Calculated properties

Task: estimate the r2SCAN+U result for NiMn$_{2}$O$_{4}$ [No. 10].
Answer: unit cell volume 76.30 Å³ and number of atoms in the cell 7